DFT results

## InAl2P3 [Pmn21]
LDA results
volume of the conventional unit cell: 257.4 Å³
number of formula units Z: 2

## O6 Sn1 Sr2 Zr1 [P4/mmm]
PBEsol results
unit cell volume: 137.6 Å³
number of atoms in the cell: 10

## O3 Sb1 Sc1 [R-3]
PBEsol results
volume of the conventional unit cell (hexagonal axes): 395.2 Å³
number of formula units Z: 6

## KLiSn2O2F6 [Pnma]
HSE06 results
cell volume V: 716.6 Å³
number of formula units Z: 4